Calculated properties

Calculations on Bi2 O3 (Fdd2, no. 43) with HSE06 hybrid DFT yield a calculated band gap of 2.93 eV. As measured, Bi2 O3 (P21/c) has a band gap of 2.9 eV.
With r2SCAN meta-GGA, we obtain for a (101) slab of Nd1 P2 Rh2 (P4/nmm, no. 129) (terminated by a half layer of Nd over RhP) a surface energy of 1.24 J/m2.
With r2SCAN+rVV10, we obtain for Rh(001) on MoN(0001) (δ-MoN structure) a work of separation of 3.94 J/m², a work of adhesion (at most twice the metal's surface energy) of 3.94 J/m², a contact angle of 74 degrees and a spacing of 1.30 Å.
Calculations on In4 Li1 Sr1 (Cmcm, no. 63) with r2SCAN meta-GGA yield a density of 6.00 g/cm³, an energy above competing phases of 59 meV/atom, a cohesive energy of 2.56 eV/atom and a states at Fermi level of 0.32 per eV per atom.
With PET-OMat-S (machine-learned potential), we obtain for Ca4PBr5 (C2/m) a volume of 31.6 Å³/atom.
Calculations on Mg on Ga's site next to Si on Ga's site in zinc-blende GaAs (F-43m) with HSE06 hybrid DFT (remark: shallow levels aren't counted) yield an only stable charge of 0 e.
Calculations on PtSnSe (P213) with r2SCAN meta-GGA yield a bulk modulus of 116 GPa.
With r2SCAN meta-GGA, we obtain for the 193Ir Mössbauer parameters of Ag1 F7 Ir1 (Pnma, no. 62) an isomer shift against Ir metal (Ir) of -0.23 mm/s.
Calculations on W on Nb's site in Ba6SnNb4O18 (R-3m) (site 6c at 0 0 0.45) with HSE06 hybrid DFT (remark: further charges may be stable) yield a transition level above valence band (+1/0) of 3.98 eV and a transition level below conduction band (+1/0) of 0.79 eV.
With r2SCAN meta-GGA, we obtain for Ag1 Mg4 Sn1 (C2/c, no. 15) a nearest neighbours (Mg–Ag) of 2.76 Å and a nearest neighbours (Mg–Sn) of 2.94 Å.
Calculations on post-perovskite CaPtO3 with GGA-PBE yield an elastic constant C33 of 295 GPa, an elastic constant C44 of 59.6 GPa and an elastic constant C66 of 71.4 GPa.
With r2SCAN+rVV10, we obtain for Pt1 Se4 Sn1 (P2/m, no. 10) an energy above hull of 13 meV/atom, a cohesive energy of 3.86 eV/atom, a density of 7.34 g/cm³ and a formation energy with spin-orbit coupling of -0.453 eV/atom.
With DFT-LDA, we obtain for Ba1 F6 Os1 (R-3m, no. 166) (at 5 GPa) a largest spin moment on one atom of 1.527 μB.
With r2SCAN+rVV10, we obtain for Mg3 O2 Se1 (Imm2, no. 44) a volume of 14.7 Å³/atom.
With r2SCANh, we obtain for Ag1 La1 O6 Ti2 (R3, no. 146) a calculated band gap of 2.89 eV.
With r2SCAN meta-GGA, we obtain for the (0001) surface of Ti9O2N4 (P-3c1) (ending in half a plane of O over N) a work function of 4.83 eV.
Calculations on a (10-17) slab of K1 S2 Sm1 (R-3m, no. 166) with r2SCAN+rVV10 yield a surface energy of 0.61 J/m2.
With HSE06 hybrid DFT, we obtain for Al8 Bi3 P5 (Amm2, no. 38) a bulk modulus of 70 GPa.
With DFT-LDA, we obtain for Hf2 Mn1 S3 Se3 (Cm, no. 8) (on the lattice of Ti2MnSe3S3) a net magnetic moment of 0.31 μB/atom.
Calculations on Mg2 N4 Ta1 Zr1 (Imma, no. 74) (Imma order with 62% unlike pairs) with r2SCAN+SOC (remark: doubtful: it includes the strain energy of another functional's geometry) yield an energy relative to the P2/m order of 18.01 meV/atom.
With r2SCAN meta-GGA, we obtain for a (01-15) slab of 3R-CuInO2 (terminated by a half layer of InO2 over Cu, from the bulk band edges) a surface electron affinity of 4.84 eV.
With r2SCAN meta-GGA, we obtain for Heusler Ni2MnGe (Fm-3m) a density of 8.48 g/cm³, an energy above competing phases of 24 meV/atom, a cohesive energy of 4.39 eV/atom and a states at Fermi level of 0.52 per eV per atom.
Calculations on Cl1 Cs1 F2 Ge1 (P21/m, no. 11) with r2SCAN+rVV10 yield an electron density of states mass of 3.4 m_e, an effective density of conduction states at 300 K of 1.6e+20 per cm³, a distance to the next conduction band of 0.38 eV, a hole mass of 1.1 m_e, a hole density of states mass of 3.7 m_e and an effective density of valence states at 300 K of 1.8e+20 per cm³.
With MACE-MPA-0+D3(BJ) (machine-learned potential), we obtain for Ga1 La3 O9 Y2 (P3m1, no. 156) a formation energy of -3.28 eV/atom.
Calculations on As1 C1 Cr3 (Cmcm, no. 63) with r2SCAN meta-GGA yield a net magnetic moment of 0.60 μB/atom.
Calculations on C1 Si4 Sn3 (Pmm2, no. 25) (-2% biaxial strain in the (001) plane) with HSE06 hybrid DFT yield a density of states within about 0.2 eV of the Fermi level of 0.046 states/eV per atom.
Calculations on O13 S4 Sr1 (C2/c, no. 15) with r2SCAN meta-GGA yield a mean phonon frequency (Sr) of 108 cm-1, a mean phonon frequency (S) of 654 cm-1 and a mean phonon frequency (O) of 514 cm-1.
With GGA-PBEsol, we obtain for Nb1 Pt1 (P4/mmm, no. 123) a lowest optical phonon at the zone centre (negative if imaginary) of 144.0 cm⁻¹.
Calculations on Ir3 Mn1 (P63/mmc, no. 194) with r2SCAN meta-GGA yield a quadrupole coupling size (Mn) of 3.79 MHz and a highest NQR line (Mn) of 1.01 MHz.
With r2SCAN+U, we obtain for MgFeSnF6 (C2) (remark: has imaginary modes) a most imaginary phonon frequency of -15 cm-1, a highest phonon frequency of 522 cm-1 and a highest longitudinal phonon frequency at gamma of 522 cm-1.
With HSE06 hybrid DFT, we obtain for beta1-Cu3Al a lowest optical phonon at the zone centre (negative if imaginary) of 153.7 cm⁻¹.
Calculations on Bi1 Ca2 O6 Sc1 (R3, no. 146) (+2.25% shear strain between [0001] and [11-20]) with GW (G₀W₀@HSE06) yield a calculated smallest direct gap of 4.846 eV.